Simulation summary

## Sr2CdSb2 in Cmc21, No. 36
MACE-MPA-0 (machine-learned potential) results
conventional cell volume: 676.8 Å³
number of formula units Z: 4

## Sc4Ti3O12 in P-1, No. 2
DFT-r2SCAN results
conventional cell volume (19 atoms): 203.7 Å³
volume per atom: 10.72 Å³

## CsCdAuS2 in Cmme, No. 67
r2SCAN+rVV10 results
conventional cell volume: 551.8 Å³
number of formula units Z: 4

## ScIn3N4 in Pm-3m, No. 221
PET-OMAD-S (machine-learned potential) results
conventional cell volume: 98.15 Å³
number of formula units Z: 1
volume per atom: 12.27 Å³

## Sb2O3 in P-1, No. 2
rVV10 results
conventional cell volume: 401.9 Å³
number of formula units Z: 4
volume per atom: 20.10 Å³

## ScAu2 in I4/mmm
BEEF-vdW results
conventional cell volume (Z = 2): 115.0 Å³

## Al2Si2S3O3 in P1
DFT-PBEsol results
conventional cell volume (Z = 1): 143.1 Å³
volume per atom: 14.31 Å³

## Sr3Sc2O5Te in P4/mmm, No. 123
r2SCAN+rVV10 results
conventional cell volume: 188.2 Å³
number of formula units Z: 1

## Cd5Te4S in R3m, No. 160
r2SCAN+rVV10 results
conventional cell volume (hexagonal axes): 978.9 Å³
number of formula units Z: 3

## Sn3AsO4F3 in R3, No. 146
vdW-DF2 results
conventional cell volume (hexagonal axes, 33 atoms): 653.5 Å³
volume per atom: 19.80 Å³

## YSc2AlGa2N6 in Pmm2, No. 25
PET-OMAD-S (machine-learned potential) results
conventional cell volume: 129.4 Å³
number of formula units Z: 1

## ordered GaAs0.8Sb0.2 in R3m, No. 160
GFN1-xTB (tight binding) results
conventional cell volume (hexagonal axes, 30 atoms): 752.2 Å³
volume per atom: 25.07 Å³

## RuRh5 in Cmmm, No. 65
r2SCAN+rVV10 results
conventional cell volume (Z = 2): 162.6 Å³

## TiCu2Si in F-43m, No. 216
SevenNet-0 (machine-learned potential) results
conventional cell volume (16 atoms): 213.9 Å³
volume per atom: 13.37 Å³

## Sn5S4Se6 in P3m1, No. 156
r2SCAN+D3(BJ) results
conventional cell volume: 373.9 Å³
number of formula units Z: 1

## TiCoIrCu in P4222
DFT-PBEsol results
conventional cell volume (16 atoms): 203.1 Å³